Computed values

With DFT-r2SCAN, we obtain for Ga29Mn6 (space group P-1) an energy above hull (E_hull) of 51 meV per atom, an E_coh of 2.97 eV atom⁻¹, an electronic DOS g(EF) of 0.18 per eV per atom, an unrenormalized Sommerfeld coefficient γ0 of 14.7 mJ/(mol K²) and a calculated density of 6.70 g/cm^3.

Calculations on Ni50Y50 metallic glass with DFT-r2SCAN (remark: a learned potential made the glass) yield a vibrational contribution to the entropy at 300 K of 4.81 k_B per atom and a vibrational zero-point energy of 23.9 meV per atom.

With PBEsol+DMFT, we obtain for CuAl2-type iron digermanide (FeGe2) (sheared by +3% between the [110] and [001] axes) a Sommerfeld constant of 25.824 mJ/(mol K²).

With DFT-r2SCAN, we obtain for BaCa2O5Pd (space group Immm) an energy above hull (E_hull) of 37 meV per atom, an E_coh of 5.04 eV atom⁻¹, an electronic DOS g(EF) of 0.06 per eV per atom, an unrenormalized Sommerfeld coefficient γ0 of 1.17 mJ/(mol K²) and a calculated density of 5.35 g/cm^3.